DFT results

## Ta5GaSi2 (I4/mcm)
r2SCAN meta-GGA results
reflectance (450 nm): 46 %
reflectance (550 nm): 50 %
reflectance (633 nm): 52 %
reflectance (650 nm): 52 %